Simulation summary

HfTiNb2Se8 (hafnium titanium niobium selenide) (No. 12) by HSE06+D3(BJ) → cell volume 498.8 Å³, number of atoms in the cell 24
Pb2CuAuO4 (P4/mmm) by DFT-HSE06 → cell volume (Z = 1) 122.2 Å³, volume per atom 15.28 Å³
Ag2CuTaTe4 (silver copper tantalum telluride) (No. 111) by DFT-HSE06 → cell volume (8 atoms) 255.1 Å³
AuAgF6 (R-3) by DFT-PBEsol (remark: doubtful: two programs disagree under PBEsol) → cell volume (hexagonal axes) 404.2 Å³, number of atoms in the cell 24, volume per atom 16.84 Å³
NaCdTeI (No. 160) by DFT-r2SCAN → cell volume (hexagonal axes) 386.0 Å³, number of formula units Z 3
MgHf3N4 (Pm-3m) by DFT-r2SCAN → cell volume 90.27 Å³, number of atoms in the cell 8, volume per atom 11.28 Å³
Sr2BiTaO6 (Cmc21) by DFT-r2SCAN → cell volume 692.4 Å³, number of atoms in the cell 40
SrNiTeO6 (No. 149) by DFT-r2SCAN → cell volume (Z = 1) 118.7 Å³
Hf-Co-Zn compound HfCo4Zn (No. 216) by HSE03 (remark: doubtful) → cell volume (24 atoms) 328.0 Å³
Os8Ir (I4/mmm) by DFT-r2SCAN → cell volume 264.8 Å³, number of formula units Z 2, volume per atom 14.71 Å³
Cd5Se3Te2 (C2/m) by PET-OMAD-S (machine-learned potential) → cell volume 484.7 Å³, number of atoms in the cell 20
Sn3Pb2S2Se3 (No. 44) by PET-OMat-S (machine-learned potential) → cell volume (20 atoms) 553.5 Å³, volume per atom 27.67 Å³
YPtPdIn (F-43m) by DFT-PBEsol → cell volume 300.3 Å³, number of atoms in the cell 16
InAl3P4 (indium aluminum phosphide) (No. 8) by DFT-PBE → cell volume (16 atoms) 353.9 Å³, volume per atom 22.12 Å³
ThBe2C2 (thorium beryllium carbide) (No. 70) by DFT-PBE → cell volume 425.6 Å³, number of formula units Z 8
CsCl-type MgRh (No. 221) by DFT-PBEsol → cell volume 29.33 Å³, number of formula units Z 1
NiAg7 (Fmmm) by EAM (force field) → cell volume (32 atoms) 527.5 Å³
CoPdSb2 (cobalt palladium antimonide) (No. 164) by r2SCAN+rVV10 → cell volume 72.87 Å³, number of atoms in the cell 4
CaAsS3 (No. 148) by HSE06+D3 → cell volume (hexagonal axes) 772.9 Å³, number of atoms in the cell 30, volume per atom 25.76 Å³
Mg-Li-Pd-In compound Mg2LiPd3In2 (No. 115) by DFT-PBE → cell volume (8 atoms) 137.9 Å³, volume per atom 17.24 Å³
Mg3Zn2O5 (magnesium zinc oxide) (No. 12) by DFT-PBEsol → cell volume 189.9 Å³, number of formula units Z 2
Zn2HgSe2Te (No. 8) by DFT-PBEsol → cell volume (12 atoms) 314.1 Å³
Sr6SnSiNF (No. 216) by DFT (LDA) → cell volume (40 atoms) 1026 Å³, volume per atom 25.66 Å³
Ba4Mn4MoO3(PO4)(P2O7)3 (No. 1) by r2SCAN+U → cell volume 581.7 Å³, number of formula units Z 1